{"compound": "trigonal rubidium silver technetium chloride (RbAgTcCl6)", "space_group": "No. 163", "method": "r2SCAN+rVV10", "density-of-states mass of conduction electrons [m0]": 9.6, "effective density of states in the conduction band at 300 K [cm⁻³]": 7.4e+20, "energy offset of the next same-spin conduction band [eV]": 0.00, "m*_DOS,h [m0]": 23, "effective density of states for holes at T = 300 K [cm⁻³]": 2.7e+21, "separation of the two highest valence bands in the VBM spin channel [eV]": 0.00}
{"compound": "tetragonal silver beryllium fluoride (Ag3BeF5)", "space_group": "No. 140", "method": "r²SCAN", "density-of-states mass of conduction electrons [m0]": 0.46, "effective density of states in the conduction band at 300 K [cm⁻³]": 7.9e+18, "E_CB2 − E_CB1 [eV]": 3.52, "effective mass of holes [m0]": 2.9, "m*_DOS,h [m0]": 9.4, "effective density of states for holes at T = 300 K [cm⁻³]": 7.2e+20}
{"compound": "PmTiSbO6", "space_group": "P-31c", "method": "r²SCAN", "density-of-states mass of conduction electrons [m0]": 4.0, "effective density of states in the conduction band at 300 K [cm⁻³]": 2e+20, "E_CB2 − E_CB1 [eV]": 0.00, "effective mass of holes [m0]": 5.6, "m*_DOS,h [m0]": 14, "effective density of states for holes at T = 300 K [cm⁻³]": 1.2e+21}
{"compound": "monoclinic lithium cerium chloride (Li3CeCl7)", "space_group": "No. 8", "method": "r2SCAN+rVV10", "density-of-states mass of conduction electrons [m0]": 30, "effective density of states in the conduction band at 300 K [cm⁻³]": 4.1e+21, "E_CB2 − E_CB1 [eV]": 0.07, "effective mass of holes [m0]": 3.8, "m*_DOS,h [m0]": 5.4, "effective density of states for holes at T = 300 K [cm⁻³]": 3.2e+20}
{"compound": "monoclinic C26H28Cl2N4O2RuS2", "space_group": "No. 5", "method": "r2SCAN+rVV10", "density-of-states mass of conduction electrons [m0]": 5.4, "effective density of states in the conduction band at 300 K [cm⁻³]": 3.1e+20, "E_CB2 − E_CB1 [eV]": 0.03, "effective mass of holes [m0]": 12, "m*_DOS,h [m0]": 9.6, "effective density of states for holes at T = 300 K [cm⁻³]": 7.5e+20}
{"compound": "triclinic Cs2 Ge2 Hg3 S8", "space_group": "No. 2", "method": "r2SCAN+rVV10", "density-of-states mass of conduction electrons [m0]": 0.37, "effective density of states in the conduction band at 300 K [cm⁻³]": 5.7e+18, "E_CB2 − E_CB1 [eV]": 0.42, "effective mass of holes [m0]": 1.8, "m*_DOS,h [m0]": 2.3, "effective density of states for holes at T = 300 K [cm⁻³]": 8.9e+19}
{"compound": "Ba2YGaO5", "space_group": "P21/c", "method": "r²SCAN", "density-of-states mass of conduction electrons [m0]": 0.52, "effective density of states in the conduction band at 300 K [cm⁻³]": 9.3e+18, "E_CB2 − E_CB1 [eV]": 0.40, "effective mass of holes [m0]": 6.7, "m*_DOS,h [m0]": 9.7, "effective density of states for holes at T = 300 K [cm⁻³]": 7.5e+20}
{"compound": "monoclinic strontium neptunium oxide (Sr2NpO5)", "space_group": "No. 15", "method": "r²SCAN", "density-of-states mass of conduction electrons [m0]": 11, "effective density of states in the conduction band at 300 K [cm⁻³]": 9e+20, "energy offset of the next same-spin conduction band [eV]": 0.00, "m*_DOS,h [m0]": 40, "effective density of states for holes at T = 300 K [cm⁻³]": 6.3e+21, "separation of the two highest valence bands in the VBM spin channel [eV]": 0.00}
{"compound": "hexagonal rubidium antimonide", "method": "r2SCAN+rVV10", "density-of-states mass of conduction electrons [m0]": 0.16, "effective density of states in the conduction band at 300 K [cm⁻³]": 1.7e+18, "E_CB2 − E_CB1 [eV]": 2.04, "effective mass of holes [m0]": 2.6, "m*_DOS,h [m0]": 6.3, "effective density of states for holes at T = 300 K [cm⁻³]": 4e+20}
{"compound": "tetragonal silver hafnium selenide (Ag4HfSe4)", "space_group": "No. 121", "method": "r2SCAN+rVV10", "density-of-states mass of conduction electrons [m0]": 0.28, "effective density of states in the conduction band at 300 K [cm⁻³]": 3.7e+18, "E_CB2 − E_CB1 [eV]": 1.38, "effective mass of holes [m0]": 1.6, "m*_DOS,h [m0]": 4.3, "effective density of states for holes at T = 300 K [cm⁻³]": 2.3e+20}
{"compound": "trigonal Ac1 H1 O1 S1", "space_group": "No. 156", "method": "r²SCAN", "density-of-states mass of conduction electrons [m0]": 0.43, "effective density of states in the conduction band at 300 K [cm⁻³]": 7e+18, "E_CB2 − E_CB1 [eV]": 2.19, "effective mass of holes [m0]": 1.1, "m*_DOS,h [m0]": 1.9, "effective density of states for holes at T = 300 K [cm⁻³]": 6.7e+19}
{"compound": "rhombohedral potassium rhenium fluoride (KReF6)", "space_group": "No. 166", "method": "r²SCAN", "density-of-states mass of conduction electrons [m0]": 3.8, "effective density of states in the conduction band at 300 K [cm⁻³]": 1.9e+20, "energy offset of the next same-spin conduction band [eV]": 4.56, "spin splitting between the conduction band edges [eV]": 0.82, "effective mass of holes [m0]": 20, "m*_DOS,h [m0]": 8.6}
{"compound": "rhombohedral Cs1 Li1 P2 S8 U1", "space_group": "No. 167", "method": "r2SCAN+rVV10", "density-of-states mass of conduction electrons [m0]": 18, "effective density of states in the conduction band at 300 K [cm⁻³]": 1.9e+21, "energy offset of the next same-spin conduction band [eV]": 0.00, "m*_DOS,h [m0]": 12, "effective density of states for holes at T = 300 K [cm⁻³]": 9.8e+20, "separation of the two highest valence bands in the VBM spin channel [eV]": 0.00}
{"compound": "trigonal cerium manganese iodide (CeMnI6)", "space_group": "No. 162", "method": "r2SCAN+U+rVV10", "density-of-states mass of conduction electrons [m0]": 22, "effective density of states in the conduction band at 300 K [cm⁻³]": 2.7e+21, "energy offset of the next same-spin conduction band [eV]": 0.08, "spin splitting between the conduction band edges [eV]": 0.06, "effective mass of holes [m0]": 1.6, "m*_DOS,h [m0]": 1.9}
{"compound": "tetragonal zinc beryllium selenide (ZnBeSe2)", "space_group": "No. 122", "method": "r²SCAN", "density-of-states mass of conduction electrons [m0]": 0.44, "effective density of states in the conduction band at 300 K [cm⁻³]": 7.4e+18, "E_CB2 − E_CB1 [eV]": 0.00, "effective mass of holes [m0]": 0.65, "m*_DOS,h [m0]": 1.4, "effective density of states for holes at T = 300 K [cm⁻³]": 4e+19}
{"compound": "monoclinic O6 Rb1", "space_group": "No. 15", "method": "r²SCAN", "density-of-states mass of conduction electrons [m0]": 2.5, "effective density of states in the conduction band at 300 K [cm⁻³]": 1e+20, "energy offset of the next same-spin conduction band [eV]": 0.05, "effective mass of holes [m0]": 8.0, "m*_DOS,h [m0]": 15, "effective density of states for holes at T = 300 K [cm⁻³]": 1.4e+21}